Computed values

CsLi2PuBr6 (R3) was studied in r²SCAN+rVV10, where its magnetisation equals 0.19 T.
Within DFT (r2SCAN), C14 Mo2Co3Si is found to have a magnetisation of 0.11 T and a spin polarisation at Fermi level of -19 %.
NiPdPtAl (I-4m2) was studied in DFT (r2SCAN), where its magnetisation equals 0.12 T and its spin polarisation at Fermi level equals -40 %.
Within DFT (r2SCAN), CoNiPt4 (P4/mmm) is found to have a magnetisation of 0.63 T and a spin polarisation at Fermi level of -56 %.